Computed values

monoclinic AlNbO4 (space group C2/m), electrons by r²SCAN+SOC => peak relaxation-time-normalized power factor at room temperature 13 ×10¹⁰ W/(m K² s), peak relaxation-time-normalized power factor at 600 K 27 ×10¹⁰ W/(m K² s), peak relaxation-time-normalized power factor at 900 K 40 ×10¹⁰ W/(m K² s)
ditin trioxide (space group R-3, rhombohedral), holes by HSE06+SOC => peak relaxation-time-normalized power factor at room temperature 3.4 ×10¹⁰ W/(m K² s), peak relaxation-time-normalized power factor at 600 K 12 ×10¹⁰ W/(m K² s), peak relaxation-time-normalized power factor at 900 K 26 ×10¹⁰ W/(m K² s)
Mg2TeS (space group R3m, rhombohedral), n-type conduction by HSE06+SOC => peak thermoelectric power factor per relaxation time at 900 K for a thermopower magnitude of 100 μV/K or more 10 ×10¹⁰ W/(m K² s)
cadmium hexacyanoruthenate(II) (space group P-31m, trigonal), n-type conduction by r²SCAN+SOC => peak relaxation-time-normalized power factor at room temperature 9.3 ×10¹⁰ W/(m K² s), peak relaxation-time-normalized power factor at 600 K 21 ×10¹⁰ W/(m K² s), peak relaxation-time-normalized power factor at 900 K 32 ×10¹⁰ W/(m K² s)